DFT results

When the (110) surface of Mg3Au2In (space group P4/mmm) (9.4 Å film) is calculated with GGA-PBEsol, the DOS near E_F (about ±0.2 eV) is 0.374 states/eV per atom.
When MoO2I2 (space group C2/c) is calculated with r²SCAN, the DOS near E_F (about ±0.2 eV) is 0.143 states/eV per atom.
We ran GGA-PBEsol on Lu2ZrTaN4 (space group P2/m) (in the Sc2ZrTaN4 lattice) and found that its DOS near E_F (about ±0.2 eV) is 0.261 states/eV per atom.
We ran rev-vdW-DF2 on Nb7Au (space group P4/mmm) (under 16 GPa pressure) and found that its DOS near E_F (about ±0.2 eV) is 0.848 states/eV per atom.
When Pd3Zn (space group Pm-3m) ((001) biaxial strain, ε = +1.5%) is calculated with HSE12, the DOS near E_F (about ±0.2 eV) is 0.606 states/eV per atom, the mean Fermi speed is 5.206 10⁵ m/s, the elastic strain energy is -3.231 meV atom⁻¹ and the mean in-plane stress (negative in compression) is -0.880 GPa.
We ran HSE on HfMo3N2 (space group P4mm) and found that its DOS near E_F (about ±0.2 eV) is 0.345 states/eV per atom, its G_VRH is 160.4 GPa, its Young's modulus E in the Hill approximation is 408.8 GPa, its single-crystal elastic constant C11 is 535.3 GPa, its single-crystal elastic constant C12 is 218.4 GPa and its single-crystal elastic constant C13 is 170.1 GPa.
We ran r²SCAN+SOC on Pt4GeTe5 (space group R-3m) and found that its DOS near E_F (about ±0.2 eV) is 0.470 states/eV per atom.
When YMgLa2 (space group Fm-3m) (on the lattice of CaMgLa2) is calculated with GGA-PBEsol, the DOS near E_F (about ±0.2 eV) is 1.393 states/eV per atom, the mean Fermi speed is 2.919 10⁵ m/s, the Drude plasma energy ħω_p averaged over directions is 3.424 eV and the ⟨ρλ⟩ (orientational average) is 14.59 10⁻¹⁶ Ω m².
When Mg2Pt3Si (space group R-3m) is calculated with rev-vdW-DF2, the DOS near E_F (about ±0.2 eV) is 0.239 states/eV per atom.
When AuCu2Li (space group I-4m2) ((110) biaxial strain, ε = +2.4%) is calculated with GGA-PBEsol, the DOS near E_F (about ±0.2 eV) is 0.265 states/eV per atom, the mean Fermi speed is 9.751 10⁵ m/s, the elastic strain energy is 9.445 meV atom⁻¹ and the mean in-plane stress (negative in compression) is 4.707 GPa.
When Au4Al3 (space group I4/mmm) (strained +1.8% in shear between [110] and [001]) is calculated with r²SCAN, the DOS near E_F (about ±0.2 eV) is 0.145 states/eV per atom, the elastic strain energy is 0.675 meV atom⁻¹ and the shear stress τ is 0.756 GPa.
When Pd3Cu5 (space group Cmmm) (uniaxial ε_[001] = +2.4%, ε_⊥ = 0) is calculated with r²SCAN, the DOS near E_F (about ±0.2 eV) is 0.381 states/eV per atom, the elastic strain energy is 4.867 meV atom⁻¹ and the axial stress under uniaxial loading (tensile positive) is 4.943 GPa.
When Zr2NbAu (space group P4/mmm) is calculated with r²SCAN-L, the DOS near E_F (about ±0.2 eV) is 1.017 states/eV per atom and the mean Fermi speed is 3.672 10⁵ m/s.
We ran r²SCAN-L on Hf2CoPdGe2 (space group P3m1) and found that its DOS near E_F (about ±0.2 eV) is 0.495 states/eV per atom.
When Sr2Ca(1 1 0) surface (space group I4/mmm) (14.5 Å slab) is calculated with BEEF-vdW, the DOS near E_F (about ±0.2 eV) is 1.363 states/eV per atom.
We ran SG4 on Hf2Ti2CN3 (space group P3m1) and found that its DOS near E_F (about ±0.2 eV) is 0.315 states/eV per atom.
We ran GGA-PBEsol on TiV (space group Pm-3m) (remark: not the ground state; doubtful) and found that its DOS near E_F (about ±0.2 eV) is 2.203 states/eV per atom and its mean Fermi speed is 3.166 10⁵ m/s.
We ran HSE06+D3(BJ) on 1T-titanium ditelluride (space group P-3m1) (uniaxial [1-100] strain of +0.5%) and found that its DOS near E_F (about ±0.2 eV) is 0.321 states/eV per atom, its mean Fermi speed is 5.375 10⁵ m/s, its elastic strain energy is 0.181 meV atom⁻¹ and its axial stress under uniaxial loading (tensile positive) is 0.495 GPa.
When HfVP (space group P-62m) is calculated with HSE, the DOS near E_F (about ±0.2 eV) is 0.194 states/eV per atom, the spin polarization ratio near the Fermi energy is -50.38 % and the largest on-site spin moment is 1.538 μB.
When ordered Hf0.5Zr0.5TiP (space group I4mm) is calculated with HSE12s, the DOS near E_F (about ±0.2 eV) is 0.353 states/eV per atom.
When a (110) film of WCr3 (about 8 Å thick, with Mo for the outermost Cr) is calculated with GGA-PBEsol, the DOS near E_F (about ±0.2 eV) is 0.971 states/eV per atom.
When NiB4 (space group R-3m) is calculated with HSE, the DOS near E_F (about ±0.2 eV) is 0.102 states/eV per atom, the G_VRH is 179.6 GPa, the Young's modulus E in the Hill approximation is 439.3 GPa, the single-crystal elastic constant C11 is 438.0 GPa, the single-crystal elastic constant C12 is 122.8 GPa and the single-crystal elastic constant C13 is 184.4 GPa.
When Ta3W5 (space group Cmmm) is calculated with SCAN+rVV10, the DOS near E_F (about ±0.2 eV) is 0.458 states/eV per atom.
When La2Co2GeSi (space group P4mm) is calculated with N12, the DOS near E_F (about ±0.2 eV) is 0.574 states/eV per atom, the spin polarization ratio near the Fermi energy is 30.23 % and the largest on-site spin moment is 0.392 μB.
When TlSnSe3 (space group P-31m) is calculated with rVV10, the DOS near E_F (about ±0.2 eV) is 0.208 states/eV per atom, the G_VRH is 7.73 GPa, the Young's modulus E in the Hill approximation is 21.21 GPa, the single-crystal elastic constant C11 is 59.13 GPa, the single-crystal elastic constant C12 is 26.19 GPa and the single-crystal elastic constant C13 is 14.58 GPa.
We ran LDA on LaTa2Fe3(1 0 1) surface (space group P4/mmm) (11.6 Å slab) and found that its DOS near E_F (about ±0.2 eV) is 1.108 states/eV per atom.
We ran SCAN on Hf2Ru6C (space group Fm-3m) and found that its DOS near E_F (about ±0.2 eV) is 0.848 states/eV per atom.
When HfPdSb (space group P-62m) ((0001) biaxial strain, ε_∥ = +1%, ε_⊥ = 0) is calculated with LAK, the DOS near E_F (about ±0.2 eV) is 0.739 states/eV per atom.
We ran HSE on B2 NiMn (uniaxial [110] strain of +0.8%) and found that its DOS near E_F (about ±0.2 eV) is 0.134 states/eV per atom, its spin polarization ratio near the Fermi energy is 100 %, its largest on-site spin moment is 4.074 μB, its elastic strain energy is 0.368 meV atom⁻¹ and its axial stress under uniaxial loading (tensile positive) is 1.489 GPa.
When the (001) surface of La2NiS (space group Cmcm) (8.2 Å film) is calculated with HSE, the DOS near E_F (about ±0.2 eV) is 0.403 states/eV per atom.
When diamond cubic tin (strained +1.5% in shear between [001] and [110]) is calculated with OFR2, the DOS near E_F (about ±0.2 eV) is 0.038 states/eV per atom, the elastic strain energy is 1.305 meV atom⁻¹ and the shear stress τ is 0.416 GPa.